RbFeS<sub>2</sub> (No. 15)
functional: GGA-PBEsol
conventional cell volume (16 atoms): 384.8 Å³

YZn<sub>2</sub>MoO<sub>6</sub> (No. 29)
functional: r²SCAN
conventional cell volume: 492.4 Å³
number of atoms in the cell: 40

PtSi<sub>3</sub>P<sub>2</sub> (No. 1)
functional: r²SCAN
conventional cell volume: 205.6 Å³
number of formula units Z: 2

FeTiI<sub>4</sub> (No. 164)
functional: r²SCAN+U+rVV10
conventional cell volume (6 atoms): 199.9 Å³

Bi<sub>3</sub>(Se<sub>2</sub>O<sub>5</sub>)(SeO<sub>3</sub>)<sub>3</sub>F (No. 4)
functional: r²SCAN
conventional cell volume (46 atoms): 751.2 Å³

CsSbF<sub>6</sub> (No. 148)
functional: HSE06
conventional cell volume (hexagonal axes, 24 atoms): 477.4 Å³

Mn2AlZn (P4/mmm)
functional: GGA-PBEsol
conventional cell volume: 50.03 Å³
number of atoms in the cell: 4

Si-II
functional: LDA
conventional cell volume: 59.54 Å³
number of atoms in the cell: 4
volume per atom: 14.88 Å³

Cs2I3O8(IO3) (P21)
functional: HSEsol
conventional cell volume: 619.1 Å³
number of formula units Z: 2

Cu<sub>3</sub>CrTe<sub>2</sub>S<sub>2</sub> (No. 35)
functional: r²SCAN
conventional cell volume (16 atoms): 359.7 Å³

Ti4Rh4AsP3 (P-43m)
functional: LDA
conventional cell volume: 184.5 Å³
number of formula units Z: 1

TlSr<sub>2</sub>Sm<sub>2</sub>Ni<sub>2</sub>O<sub>9</sub> (No. 42)
functional: r²SCAN
conventional cell volume (Z = 4): 832.0 Å³
volume per atom: 13.00 Å³